{"formula": "Zr2CaSrO6", "sg": "Imm2, No. 44", "xc": "DFT-LDA", "cell volume [Å³]": 260.4, "number of formula units Z": 2}
{"formula": "Al6Ga5", "sg": "C2/m, No. 12", "xc": "r²SCAN", "unit cell volume [Å³]": 379.9, "number of atoms in the cell": 22, "volume per atom [Å³]": 17.27}